Computed values

C$_{17}$H$_{15}$NO$_{2}$S [P$\bar{1}$]
functional: r2SCAN+rVV10 shifted to the HSE06 gap
refractive index extrapolated to infinite wavelength: 1.80
high-frequency dielectric constant ε$_{∞}$: 3.24
n at 589 nm: 1.85
long-wavelength birefringence: 0.201
birefringence value (Δn) at λ = 589 nm: 0.228
Abbe value: 21

Nb$_{14}$PdRu [Cmmm]
functional: r²SCAN
Nb 4d PDOS per atom integrated over occupied states: 4.2
niobium 4d band centre (filled states only, Fermi level at zero): -1.84 eV
Ru 4d PDOS per atom integrated over occupied states: 7.2
ruthenium 4d band centre (filled states only, Fermi level at zero): -2.79 eV
Pd 4d PDOS per atom integrated over occupied states: 9.1
palladium 4d band centre (filled states only, Fermi level at zero): -4.12 eV

CoLa$_{2}$MnO$_{6}$ [R$\bar{3}$]
functional: r2SCAN+U
root mean square atomic displacement (La, ∥ c, 298 K): 0.076 angstrom
rms vibrational amplitude of lanthanum in a direction perpendicular to c at 298 K: 0.073 angstrom
root mean square atomic displacement (Co, ∥ c, 298 K): 0.062 angstrom
rms vibrational amplitude of cobalt in a direction perpendicular to c at 298 K: 0.061 angstrom
root mean square atomic displacement (Mn, ∥ c, 298 K): 0.055 angstrom
rms vibrational amplitude of manganese in a direction perpendicular to c at 298 K: 0.054 angstrom

CoO$_{6}$Ta$_{2}$ [P4$_{2}$/mnm]
functional: r2SCAN+U
elastic shear modulus: 91 GPa
Young modulus: 238 GPa

CoInMg [Pmmm]
functional: r²SCAN
N_3d(E$_{F}$) of Co in states/(eV·Co atom): 0.21
N_5s(E$_{F}$) of In in states/(eV·In atom): 0.001
N_5p(E$_{F}$) of In in states/(eV·In atom): 0.037

AuCu$_{8}$ [Immm]
functional: PET-OMAD-S (machine-learned potential)
bulk modulus B$_{0}$: 154 GPa

orthorhombic LaS$_{2}$
functional: r²SCAN
spontaneous polarisation: 0.0 μC cm⁻²

Cs2SiH5F [I4mm]
functional: r²SCAN
electric field gradient (EFG) V$_{zz}$ at fluorine nuclei: 8.96 ×10²¹ V/m²
EFG asymmetry parameter η at the F site: 0.00

Ni9AuSn2 [P4/mmm]
functional: TM
remark: doubtful: it includes the strain energy of another functional's geometry
ΔH$_{f}$: -0.13 eV/atom

Hf$_{4}$NbRu$_{5}$ [P4/mmm]
functional: r²SCAN
electric field gradient (EFG) V$_{zz}$ at niobium nuclei: 0.58 ×10²¹ V/m²
EFG asymmetry parameter η at the Nb site: 0.00
magnitude of the Nb quadrupole coupling constant: 4.52 MHz
highest NQR transition frequency for Nb: 0.753 MHz

AlReTi$_{2}$ [Fm$\bar{3}$m], (221) slab
functional: GGA-PBEsol
surface energy σ: 2.51 J/m2

Bi$_{3}$InTe$_{6}$ [Cmc2$_{1}$]
functional: r2SCAN+rVV10
atomic volume: 35.2 A^3/atom

Sc6Mo7 [R-3m]
functional: r²SCAN
atomic volume: 19.0 A^3/atom

alpha-PbO [P4/nmm], Pb 4f core level, reference: lead, in space group 225
functional: r²SCAN
BE relative to the VBM: 136.82 eV
binding energy shift ΔE$_{B}$: -0.08 eV
initial-state contribution to the binding energy shift: -1.40 eV
core-hole screening contribution to the binding energy shift: 1.32 eV

O$_{5}$PtSe$_{2}$ [C2/c]
functional: r2SCAN+rVV10
atomic volume: 14.4 A^3/atom

ordered TlGaS$_{1.5}$Te$_{0.5}$ [P3m1], at 0.5 GPa
functional: rVV10
lowest q = 0 optical phonon frequency ν$_{opt}$ (minus sign if imaginary): 17.43 1/cm

ordered In$_{0.4}$Al$_{0.6}$N [R3m], +2% biaxial strain in the (0001) plane, other dimensions held
functional: r²SCAN
average nearest-neighbour interatomic distance: 1.948 angstrom
d$_{min}$(In–first shell): 2.110 angstrom
longest In–neighbour distance in the first coordination sphere: 2.198 angstrom

CuRh$_{2}$Zr [P4/mmm]
functional: r2SCAN+SOC
ΔH$_{f}$: -0.65 eV/atom

In$_{2}$Pd$_{4}$Zn$_{3}$ [C2/m]
functional: r²SCAN
density of states at the Fermi level: 0.27 per eV per atom

GeICl [Pnma]
functional: r2SCAN+rVV10
electric field gradient (EFG) V$_{zz}$ at germanium nuclei: -7.20 ×10²¹ V/m²
EFG asymmetry parameter η at the Ge site: 0.16
magnitude of the Ge quadrupole coupling constant: 34.1 MHz
highest NQR transition frequency for Ge: 5.68 MHz
electric field gradient (EFG) V$_{zz}$ at iodine nuclei: -42.8 ×10²¹ V/m²
EFG asymmetry parameter η at the I site: 0.20

Bi$_{2}$Co$_{2}$O$_{7}$ [Fd$\bar{3}$m]
functional: r2SCAN+U
real permittivity ε′ at 633 nm: 1.1
imaginary part of the dielectric constant at a wavelength of 633 nm: 8.9

Rh3Cu [C2/m]
functional: r²SCAN
Im ε$_{inter}$ at ħω = 0.5 eV: 180
Im ε$_{inter}$ at ħω = 0.75 eV: 135
Im ε$_{inter}$ at ħω = 1 eV: 105
Im ε$_{inter}$ at ħω = 1.25 eV: 74
Im ε$_{inter}$ at ħω = 1.5 eV: 49
Im ε$_{inter}$ at ħω = 2 eV: 28

NiPt$_{2}$Ta [Pmmn]
functional: r²SCAN
elastic shear modulus: 99.6 GPa
Young modulus: 266 GPa
ν: 0.34
density: 18.1 g cm⁻³
bulk modulus: 271 GPa
A$_{U}$: 0.42

DyMn$_{2}$ [Cmcm]
functional: r²SCAN
stiffness coefficient c$_{11}$: 120 GPa
stiffness coefficient c$_{12}$: 29.0 GPa
stiffness coefficient c$_{13}$: 15.2 GPa
stiffness coefficient c$_{22}$: 103 GPa
stiffness coefficient c$_{23}$: 26.9 GPa
stiffness coefficient c$_{33}$: 125 GPa

As$_{2}$InRu [Pm]
functional: r2SCAN+rVV10
atomic volume: 19.1 A^3/atom

Au$_{2}$BaHfS$_{4}$ [I222]
functional: HSE
atomic volume: 26.6 A^3/atom

HoCu4Au [F-43m]
functional: r²SCAN
Im ε$_{inter}$ at ħω = 0.5 eV: 165
Im ε$_{inter}$ at ħω = 0.75 eV: 54
Im ε$_{inter}$ at ħω = 1 eV: 20
Im ε$_{inter}$ at ħω = 1.25 eV: 7.6
Im ε$_{inter}$ at ħω = 1.5 eV: 7.4
Im ε$_{inter}$ at ħω = 2 eV: 12

ordered PtPdNiAl$_{0.5}$Ga$_{0.5}$ [Pmmm], 2 + 2 superlattice
functional: HSE
remark: doubtful: the cell isn't fully relaxed
mean density of states in a window of roughly ±0.4 eV centred on E$_{F}$: 0.219 states/eV per atom
spin polarization P close to the Fermi level: -19.39 %
maximum spin magnetic moment on a single atom: 0.963 Bohr magnetons

Sr4SeS3 [C2/m], Er on Sr's site, site 4i at 0.37 0 0.13
functional: HSE
remark: 4f levels left out
(+/0) level relative to the valence band maximum: 3.22 eV
(+/0) level's depth below the conduction band minimum: 0.05 eV

Pd12SnBi3 [P4/mmm]
functional: r²SCAN
Im ε$_{inter}$ at ħω = 3 eV: 11
Im ε$_{inter}$ at ħω = 5 eV: 7.2

Ag$_{3}$AuCsRbSb$_{2}$ [Cm]
functional: HSE
bulk modulus B$_{0}$: 21 GPa

CaIrSn2 [Cmcm], (010) surface, ending in Ca over 2 Sn
functional: r²SCAN
WF: 3.02 eV